DFT results

According to r²SCAN+rVV10, the FeSe2 (001)/ZrSe2 (0001) interface has an ideal work of separation (W_sep) of 0.304 J m⁻², a minimum distance across the interface d_min of 3.24 angstrom and an interfacial dipole of -0.306 eV.
According to r²SCAN+rVV10, AgIn2AsS2 (space group I-4m2, #119) has a mean atomic volume of 25.5 Å^3/atom.
According to DFT-r2SCAN, V3Mn2Fe (space group P4/mmm, #123) has a relative change in magnetic moment per unit volumetric strain, (dM/M)/(dV/V) of 1.64 and a modulus of hydrostatic compression of 97.9 GPa.
According to r²SCAN+rVV10, the TiN (100)/FeRh (100) interface has an ideal work of separation (W_sep) of 3.76 J m⁻², a minimum distance across the interface d_min of 1.95 angstrom and a Φ(TiN) − Φ(FeRh) of -0.852 eV.
At the PET-OMat-S (machine-learned potential) level, TaMnNi6 (space group P4/mmm, #123) (remark: without LO-TO splitting) shows an ω_max(Γ) of 265 cm^-1.
According to DFT-r2SCAN, NiCu2Zn (space group C2/m, #12) has a calculated VBM–CBM gap of 0.00 eV.
According to r²SCAN+rVV10, PS3F (space group Pc, #7) has a conduction-band effective mass of 2.00 m₀.
According to DFT-HSE06, a nearest-neighbor Va_Se–Cl_Se pair in zinc selenide (remark: the host may rearrange around Cl_Se–v_Se(+1); the host may rearrange around Cl_Se–v_Se(-1)) has a transition level ε(1+/1-) measured from the VBM of 2.02 eV and a transition level ε(1+/1-) measured down from the CBM of 0.39 eV.
According to r²SCAN+rVV10, K3Al2As3 (space group P21/m) has a single-crystal elastic constant C46 of 4.7 GPa.
At the HSE06+SOC level, n-type carriers in Ba4Zr3S10 (space group I4/mmm, #139) shows a Seebeck coefficient S at T = 900 K and doping concentration 1e+18 cm⁻³ of -543 μV/K, a Seebeck coefficient S at T = 900 K and doping concentration 1e+19 cm⁻³ of -349 μV/K and a Seebeck coefficient S at T = 900 K and doping concentration 1e+20 cm⁻³ of -160 μV/K.
According to MS0, trigonal lithium hexafluorozirconate has a formation energy per atom of -3.49 eV atom⁻¹.
At the DFT-r2SCAN level, Ca3Ce2ZrN6 (space group C2/m, #12) (at 300 kelvin) shows a κ_L ∥ a (within one 100 nm grain) of 4.7 W/mK, a b-axis κ_ph within one 100 nm crystallite of 4.5 W/mK and an intragranular κ_lat along the c axis (grain size 100 nm) of 3.2 W/mK.
At the r²SCAN shifted to the HSE06 gap level, samarium orthoantimonate (space group P21/c, #14) shows an index of refraction at 20° to the a-axis for a wavelength of 589 nm of 1.96, a RI at 589 nm (30° from the c axis) of 2.00 and a RI at 589 nm (along b) of 2.01.
According to DFT-r2SCAN, wurtzite zinc telluride (space group P63mc, #186) has a hole polaron binding energy (Fröhlich model) of 13 meV and an electron Fröhlich polaron binding energy of 6 meV.
At the r²SCAN with HSE06 band edges level, the point defect Cl_O in K2Cd(SeO3)2 (space group R-3m, #166) shows an emission FWHM at 300 K for electron capture in charge state +1 of 0.76 eV.
At the r²SCAN+rVV10 level, C7H3BrFNO3 (space group P21, #4) shows a single-crystal elastic constant C44 of 9.4 GPa, a single-crystal elastic constant C55 of 16.2 GPa, a single-crystal elastic constant C66 of 13.8 GPa, a single-crystal elastic constant C15 of -6.7 GPa, a single-crystal elastic constant C25 of 0.5 GPa and a single-crystal elastic constant C35 of -11.0 GPa.
At the DFT-r2SCAN level, RuRh2Pd (space group P4/mmm, #123) shows a phonon-limited basal-plane resistivity at 300 K of 8.714 μΩ·cm, a phonon resistivity ρ_ph parallel to c at T = 300 K of 12.19 μΩ·cm, an electron-phonon interaction constant lambda of 0.481 and an electronic mean free path at T = 300 K of 6.356 nm.
According to r²SCAN+rVV10 and HSE06, BaCaMnSe3 (space group Cmcm, #63) has a highest polar LO phonon frequency of 265 cm^-1.
According to r²SCAN+rVV10 with HSE06 band edges, a ZnPdF6 (01-12)/Bi2MgO6 (101) heterostructure has a valence band discontinuity ΔE_v (positive if higher in ZnPdF6) of -1.16 eV and a conduction band discontinuity ΔE_c (positive if higher in ZnPdF6) of 1.67 eV.
According to HSE12+SOC, MgSnZn2Te4 (space group I-4, #82) has a mean atomic volume of 33.9 Å^3/atom.
According to DFT-r2SCAN, LaScIn2N4 (space group C2/m, #12) has a min. optical phonon freq. at Γ (imag. as negative) of 100.4 cm^-1.
According to DFT-r2SCAN, dysprosium oxytelluride (space group I4/mmm, #139) has a static relative permittivity of 22.2.
According to r²SCAN+U and HSE06, Na2TiCl4 (space group Pbam, #55) has an ε_∞ of 2.74, an ε_ion of 3.53, a RI of 1.65, a birefringence of 0.059, a normal-incidence reflectance below the band gap of 0.061 and an electronic polarizability α_e of 14.0 Å³ per formula unit.
According to r²SCAN+rVV10, La3MnSe6 (space group Cmc21, #36) has a magnetization M of 0.40 Bohr magnetons per atom.
At the r²SCAN+rVV10 level, Ca3SbP (space group Pmmn, #59) shows an energy above the ground-state hull of 0.0 meV per atom, a cohesive energy (E_coh) of 3.88 eV atom⁻¹, a density of 3.17 g/cc and a formation energy per atom including spin-orbit coupling of -1.283 eV atom⁻¹.
At the PBE0 level, a nearest-neighbor Zr_Hf–Ta_Hf pair in hafnium oxide (space group Pca21, #29) (remark: some electrons of Ta_Hf–Zr_Hf(-5) may be the host's own; Ta_Hf–Zr_Hf(-5) may not be converged; some electrons of Ta_Hf(-4) may be the host's own) shows a pair binding energy ((Ta_Hf–Zr_Hf)′′′′′ formed from Ta_Hf′′′′ + Zr_Hf′, isolated defects minus complex) of 0.22 eV.
According to DFT-r2SCAN, FeGeOS (space group Pca21, #29) has a Fe 3d orbital occupancy per atom of 6.3, an occupied Fe 3d band centre relative to the VBM of -3.14 eV, a Ge 4s orbital occupancy per atom of 1.6, an occupied Ge 4s band centre relative to the VBM of -6.29 eV, a Ge 4p orbital occupancy per atom of 1.4 and an occupied Ge 4p band centre relative to the VBM of -4.19 eV.
At the r²SCAN+rVV10 level, Nb3Se2 (space group I4/mmm) shows a mean atomic volume of 19.6 Å^3/atom.
At the SCAN+rVV10 level, a (010) slab of RuCuO4 (~9 Å thick ({100} of the parent tetragonal lattice)) shows an E_vac − E_F of 6.54 eV.
According to r²SCAN+rVV10, La2HgI6 (space group P-31m, #162) has an energy above the ground-state hull of 137 meV per atom, a cohesive energy (E_coh) of 3.43 eV atom⁻¹, a density of 4.68 g/cc and a formation energy per atom including spin-orbit coupling of -1.416 eV atom⁻¹.
According to DFT-r2SCAN, LuNiGe (space group Pnma, #62) has a Ni quadrupolar coupling constant C_Q (absolute value) of 11.3 MHz, a position of the highest-frequency peak in the nickel NQR spectrum of 6.13 MHz, an electric field gradient (EFG) V_zz at germanium nuclei of 6.48 ×10²¹ V/m², a η_Q(Ge) of 0.31, a Ge quadrupolar coupling constant C_Q (absolute value) of 30.7 MHz and a position of the highest-frequency peak in the germanium NQR spectrum of 5.08 MHz.
According to r²SCAN+rVV10, AuSn2Sb2 (space group Pbam) has a DOS at the Fermi level (SOC included) of 0.44 per eV per atom.